When the strontium nickel copper silicide SrNiCuSi (P-6m2) is calculated with r2SCAN, the E above hull is 7 meV/atom, the E_coh is 4.16 eV per atom, the DOS at EF is 0.45 per eV per atom, the Sommerfeld constant without mass enhancement is 4.28 mJ/(mol K²) and the density is 5.23 g/cm^3. When the lanthanum rhodium bismuth oxide LaRhBiO6 (P312) is calculated with PBEsol+DMFT, the coefficient of the T-linear term in the electronic heat capacity is 49.815 mJ/(mol K²). We ran PET-MAD, harmonic, on a structure that the potential relaxed and DFT didn't on MgBeTe2 (P3) and found that its MLIP ratio of the top to the bottom of the first phonon gap (1 if gapless) is 1.18, its ZPE (MLIP) is 39.4 meV/atom and its MLIP vibrational entropy S_vib at 298 K is 131.6 J/(mol K). We ran r2SCAN on the yttrium nickel arsenide Y5Ni2As (I4/mcm) and found that its E above hull is 59 meV/atom, its E_coh is 4.69 eV per atom, its DOS at EF is 0.78 per eV per atom, its Sommerfeld constant without mass enhancement is 14.64 mJ/(mol K²) and its density is 5.74 g/cm^3. We ran r2SCAN on intermetallic Y4Cu2AgAl (R-3m) and found that its E above hull is 42 meV/atom, its E_coh is 4.12 eV per atom, its DOS at EF is 0.65 per eV per atom, its Sommerfeld constant without mass enhancement is 12.16 mJ/(mol K²) and its density is 5.72 g/cm^3. When Nb3Te (Pm-3n) is calculated with r2SCAN, harmonic, at constant volume, the isochoric heat capacity at 298 K from r2SCAN harmonic lattice dynamics is 94.0 J/(mol K). When C5A3 (Ca5Al6O14) is calculated with r2SCAN, the lattice vibrational entropy at 50 K is 20 J/(mol K), the lattice vibrational entropy at 100 K is 88 J/(mol K), the lattice vibrational entropy at 200 K is 258 J/(mol K), the lattice vibrational entropy at 298 K is 412 J/(mol K), the lattice vibrational entropy at 600 K is 770 J/(mol K) and the lattice vibrational entropy at 1000 K is 1068 J/(mol K). We ran r2SCAN on intermetallic TaVCo2 (P4/mmm) and found that its E above hull is 31 meV/atom, its E_coh is 5.68 eV per atom, its DOS at EF is 0.47 per eV per atom, its Sommerfeld constant without mass enhancement is 4.44 mJ/(mol K²), its density is 10.91 g/cm^3 and its formation energy E_f calculated with spin–orbit coupling (SOC) is -0.167 eV per atom.